crystal & symmetry & functional & remark & result \\
\hline
CeMoO4Cl & Pc, no. 7 & MS2 & - & formation enthalpy -2.6 eV per atom \\
CaAgSi3 & I4mm & SevenNet-0 (machine-learned potential) & doubtful: it relaxed to a cell whose proportions differ from the given one's by over 8%; without LO-TO splitting & maximum zone-center phonon frequency (no LO-TO splitting) 381 cm⁻¹ \\